K2SrP4O12 (I-4)
functional: PBE0
computed direct gap E_g^dir: 8.39 eV
computed electronic band gap E_g with SOC included: 8.32 eV
D_calc: 2.76 g/cm3
E_compound − E_competing phases: -8 meV atom⁻¹
expt.: density 2.838 g/cm³ (tetragonal, X-ray diffraction)

PbPa2MoO8 (Cmmm)
functional: DFT-r2SCAN
computed direct gap E_g^dir: 0.73 eV
computed electronic band gap E_g with SOC included: 0.72 eV

CsGaS2-mC16 (C2/c)
functional: DFT-HSE06
computed direct gap E_g^dir: 4.23 eV
D_calc: 3.41 g/cm3
E_compound − E_competing phases: -47 meV atom⁻¹

BaCuInS3 (Cmcm)
functional: DFT-HSE06
computed direct gap E_g^dir: 1.44 eV
computed electronic band gap E_g with SOC included: 1.44 eV

cubic SrF2 (Fm-3m)
functional: HSE06+D3
computed direct gap E_g^dir: 9.22 eV

8H perovskite NaBa4Ru3O12
functional: DFT-HSE06
computed direct gap E_g^dir: 2.30 eV

ZnInGaTe4 (I-4)
functional: DFT-HSE06
computed direct gap E_g^dir: 1.79 eV

K5TaO5 (C2/c)
functional: DFT-HSE06
computed direct gap E_g^dir: 4.14 eV
computed electronic band gap E_g with SOC included: 4.13 eV
computed minimum vertical band gap in the presence of SOC: 4.14 eV

RbHo(SeO4)2 (P-3)
functional: DFT-HSE06
remark: 4f levels left out
computed direct gap E_g^dir: 6.16 eV

Yb2Si5N8 (Cc)
functional: DFT-HSE06
computed direct gap E_g^dir: 2.16 eV
computed electronic band gap E_g with SOC included: 1.61 eV
computed minimum vertical band gap in the presence of SOC: 1.61 eV

Li2SrIrF8 (P-1)
functional: DFT-r2SCAN
computed direct gap E_g^dir: 0.92 eV

AgSeCl5 (C2/c)
functional: DFT-HSE06
computed direct gap E_g^dir: 2.69 eV
computed electronic band gap E_g with SOC included: 2.53 eV

LiTiF5 (Immm)
functional: DFT-HSE06
computed direct gap E_g^dir: 6.22 eV
computed electronic band gap E_g with SOC included: 6.11 eV

Pb2NbO2(SeO3)2Cl (P2_1)
functional: DFT-HSE06
computed direct gap E_g^dir: 3.75 eV
computed electronic band gap E_g with SOC included: 3.58 eV
computed minimum vertical band gap in the presence of SOC: 3.76 eV
expt.: Pb2NbO2(SeO3)2Cl (monoclinic): band gap 3.67 eV

Na2BaPa2O7 (I4/mmm)
functional: DFT-r2SCAN
computed direct gap E_g^dir: 3.61 eV
computed electronic band gap E_g with SOC included: 3.03 eV

MgCdPo2 (R3m)
functional: DFT-HSE06
computed direct gap E_g^dir: 0.88 eV
computed electronic band gap E_g with SOC included: 0.05 eV
computed minimum vertical band gap in the presence of SOC: 0.05 eV

TiNbO4(OH) (Pnma)
functional: r²SCAN+rVV10
computed direct gap E_g^dir: 3.66 eV

NaIn2TiI6 (P1)
functional: DFT-HSE06
computed direct gap E_g^dir: 1.90 eV
computed electronic band gap E_g with SOC included: 1.76 eV

Fr2CdSn (Cmcm)
functional: DFT-r2SCAN
computed direct gap E_g^dir: 0.42 eV
computed electronic band gap E_g with SOC included: 0.43 eV
computed minimum vertical band gap in the presence of SOC: 0.43 eV

NaGe3P3 (Pmc2_1), using the r²SCAN-relaxed structure
functional: HISS
computed direct gap E_g^dir: 2.32 eV

Ra3VO5 (I4/mcm)
functional: DFT-HSE06
computed direct gap E_g^dir: 2.64 eV
computed electronic band gap E_g with SOC included: 2.58 eV

LiTaAs2O6 (C2)
functional: DFT-HSE06
computed direct gap E_g^dir: 5.16 eV
computed electronic band gap E_g with SOC included: 5.06 eV
computed minimum vertical band gap in the presence of SOC: 5.10 eV

Dy3SbO3 (C2/m)
functional: DFT-HSE06
remark: 4f levels left out
computed direct gap E_g^dir: 1.45 eV
computed electronic band gap E_g with SOC included: 0.91 eV
computed minimum vertical band gap in the presence of SOC: 1.44 eV

CsLiF2 (C2/c)
functional: DFT-HSE06
computed direct gap E_g^dir: 8.59 eV
computed electronic band gap E_g with SOC included: 8.55 eV